{"compound": "SiSn (Sn fraction 0.09375)/SiGe (Ge fraction 0.5) interface on a (001) Si0.25Ge0.75 substrate", "method": "HSE06 + SOC", "computed band gap of Si0.5Ge0.5 [eV]": 0.826}
{"compound": "Na5AuAs2", "space_group": "R-3m", "method": "r2SCAN", "average electron effective mass [m_0]": 0.55}
{"compound": "La8Ge5Bi", "space_group": "I-4", "method": "r2SCAN", "ρλ figure of merit along the worst transport axis [×10⁻¹⁶ Ω m²]": 103}
{"compound": "1T-PtTe2(0001) contact on cubic ZrO2(111)", "method": "r2SCAN+rVV10 with HSE06 band edges", "remark": "this method failed a lab check: a barrier's change between two metals on one substrate", "n-type SBH [eV]": 1.70, "p-type SBH [eV]": 3.30}